We ran DFT-r2SCAN on Hf₃S₄ (space group No. 160) (remark: the magnetic order is undecided) and found that its net moment per formula unit is 0.01 μB.
When AgErTe₂ (space group No. 113) is calculated with PBEsol+U (remark: other calculations of this phase find no net moment), the net moment per formula unit is 2.98 μB.
When CrRb₂F₆ (space group No. 225) is calculated with revTPSS, the net moment per formula unit is 2.00 μB.
When EuKGeS₄ (space group No. 4) is calculated with PBE0, the net moment per formula unit is 6.00 μB.
When Heusler MnCo₂Si is calculated with DFT (LDA), the net moment per formula unit is 5.00 μB.
When VSe (space group P4/nmm) is calculated with r²SCAN+rVV10, the net moment per formula unit is 0.00 μB.
We ran DFT-r2SCAN on FeNaS₂ (space group No. 1) and found that its net moment per formula unit is 0.00 μB.
We ran DFT-r2SCAN on Rh₅NiMg₂B₂ (space group No. 127) and found that its net moment per formula unit is 1.49 μB.
We ran DFT-r2SCAN on SnPt₂Y₂ (space group No. 127) and found that its net moment per formula unit is 0.00 μB.
When Mn₃Al₂Zr (space group No. 123) is calculated with DFT-PBEsol (remark: doubtful: it relaxed to a cell whose proportions differ from the given one's by over 8%; another spin order may be lower), the net moment per formula unit is 4.76 μB.
We ran DFT-PBEsol on ZrCo7 (space group Fm-3m) (remark: another spin order may be lower) and found that its net moment per formula unit is 8.65 μB.
When Sn₃Yb (space group No. 221) is calculated with DFT-r2SCAN, the net moment per formula unit is 0.00 μB.
We ran DFT (LDA) on HfFe₂BaO₆ (space group No. 123) (remark: doubtful; another spin order may be lower) and found that its net moment per formula unit is 4.27 μB.
We ran DFT-r2SCAN on Pb₂Pd₂Mg (space group No. 164) and found that its net moment per formula unit is 0.00 μB.
When Ti₃CaBa₂O₉ (space group No. 123) is calculated with r²SCAN+rVV10, the net moment per formula unit is 0.00 μB.
We ran DFT-r2SCAN on Ni₂GdCe (space group No. 38) and found that its net moment per formula unit is 7.97 μB.
We ran DFT-r2SCAN on Al₆MnCa (space group No. 123) (remark: another spin order may be lower) and found that its net moment per formula unit is 3.03 μB.
We ran DFT-r2SCAN on Mo₃ScB₄ (space group No. 25) and found that its net moment per formula unit is 0.00 μB.
We ran DFT-r2SCAN on TcIn₂₂Sc₈MgS₄₈ (space group No. 146) (remark: the magnetic order is undecided) and found that its net moment per formula unit is 3.00 μB.
We ran DFT-PBEsol on europium dihydride (space group No. 62) and found that its net moment per formula unit is 7.00 μB.
We ran AM05+U on CuAcTeO₆ (space group No. 149) (remark: other calculations of this phase find no net moment) and found that its net moment per formula unit is 2.00 μB.
When Cr₃Al₈O₁₅ (space group No. 10) is calculated with r²SCAN+U, the net moment per formula unit is 0.00 μB.
We ran DFT-PBEsol on trimanganese silicide (space group No. 225) (remark: doubtful) and found that its net moment per formula unit is 1.08 μB.
When Fe₄Ho₃Ge₄ (space group No. 71) is calculated with DFT-r2SCAN (remark: 4f moments left out), the net moment per formula unit is 0.00 μB.